Computed values

ordered Sn₀.₇₅Ge₀.₂₅O₂ (I4̄2m) was studied in GGA-PBE, where its unit-cell volume (24 atoms) equals 271.5 Å³.
Fe₅Co₄ (I4/mmm) was studied in GGA-PBEsol, where its volume of the unit cell (Z = 2) equals 197.5 Å³.
Within r²SCAN, In₂Hf₃S₆ (P3̄1m) is found to have a volume of the conventional unit cell of 267.0 Å³ and a number of atoms in the cell of 11.
NbRhIr2 (P4/mmm) was studied in SG4, where its unit-cell volume (Z = 1) equals 57.86 Å³.
Ba₂BiNbO₆ (P4/mmm) was studied in GGA-PBE, where its unit-cell volume equals 162.6 Å³ and its number of formula units Z equals 1.
Ta2SiO7 (C2/c) was studied in r²SCAN, where its volume of the unit cell equals 484.0 Å³ and its number of formula units Z equals 4.
Hf₃Ga (Pm3̄n) was studied in r²SCAN, where its cell volume (Z = 2) equals 159.7 Å³.
Within r²SCAN, Nb₄SiTe₄ (Pbam) is found to have a unit cell volume (Z = 4) of 1010 Å³.
Within r²SCAN, Mo₅Al₂₂ (Fdd2) is found to have a conventional cell volume (216 atoms) of 3279 Å³.
ordered Cd₀.₇₅Hg₀.₂₅Te₀.₅Se₀.₅ (Pm) was studied in Stillinger-Weber (force field), where its volume of the unit cell (8 atoms) equals 245.6 Å³.
In₅Sn₂ (C2/m) was studied in GAM, where its unit cell volume equals 384.7 Å³ and its number of atoms in the cell equals 14.
Na₂TiO₃ (C2/c) was studied in r²SCAN, where its unit-cell volume equals 521.3 Å³, its number of formula units Z equals 8 and its volume per atom equals 10.86 Å³.
Within GGA-PBEsol, ordered In₀.₇₅Ga₀.₂₅Sb₀.₅As₀.₅ (Cm) is found to have a unit cell volume (16 atoms) of 475.8 Å³.
Within r2SCAN+rVV10, InBNP (C2/m) is found to have a unit cell volume of 246.1 Å³ and a number of atoms in the cell of 16.
Mo3Te3I (R-3) was studied in r2SCAN+D4, where its unit-cell volume (hexagonal axes) equals 1115 Å³ and its number of atoms in the cell equals 42.
V₂OCl₄ (C2/m) was studied in r2SCAN+U+rVV10, where its cell volume equals 1687 Å³ and its number of atoms in the cell equals 84.
Sr₂EuMgSi₂O₈ (P3̄) was studied in r²SCAN, where its volume of the unit cell equals 534.2 Å³ and its number of formula units Z equals 3.
Mn2ZnAl (P4/mmm) was studied in GGA-PBEsol, where its unit cell volume (4 atoms) equals 50.97 Å³ and its volume per atom equals 12.74 Å³.
Within MACE-MPA-0 (machine-learned potential), Ir₂CoNi₅Si₈ (Pm) is found to have a unit cell volume of 203.1 Å³ and a number of formula units Z of 1.
Within PET-OMat-S (machine-learned potential), grattarolaite (Fe₃PO₇) (remark: not the ground state) is found to have a unit cell volume (hexagonal axes) of 400.7 Å³ and a number of formula units Z of 3.
TaP (I41md) was studied in GGA-PBEsol, where its volume of the unit cell equals 124.0 Å³ and its number of formula units Z equals 4.
Within r²SCAN, ZrVCN (Pmma) is found to have a unit cell volume of 86.22 Å³ and a number of formula units Z of 2.
Within BEEF-vdW, RhAl (rhodium aluminide) (P2₁3) is found to have a unit cell volume (8 atoms) of 113.3 Å³.
Within r2SCANh, Li₂BeO₂ (I4̄2d) is found to have a unit cell volume of 153.4 Å³ and a number of atoms in the cell of 20.
Within HSE, HfPd5 (Cmmm) is found to have a cell volume V (12 atoms) of 187.2 Å³ and a volume per atom of 15.60 Å³.
BaAuSn (P63/mmc) was studied in MACE-MPA-0 (machine-learned potential), where its volume of the unit cell (Z = 2) equals 196.8 Å³.
Within BLYP, CsCl-type YAg is found to have a unit-cell volume (Z = 1) of 50.53 Å³.
Within GGA-PBE, Ti2CSn MAX phase (P63/mmc) is found to have a conventional cell volume of 120.3 Å³, a number of atoms in the cell of 8 and a volume per atom of 15.03 Å³.
In₂S (diindium sulfide) (Cmcm) was studied in GGA-PBEsol, where its conventional cell volume equals 286.8 Å³ and its number of atoms in the cell equals 12.
AlB₃Sb₃As (Pm) was studied in SevenNet-l3i5 (machine-learned potential), where its cell volume equals 155.4 Å³ and its number of atoms in the cell equals 8.
Within DFT-LDA, Pb₂SiGeO₈ (Pm) is found to have a unit cell volume of 131.1 Å³ and a number of formula units Z of 1.
Within MACE-MPA-0 (machine-learned potential), MnPt₂Li (Fm3̄m) (remark: not the ground state) is found to have a cell volume of 224.7 Å³ and a number of formula units Z of 4.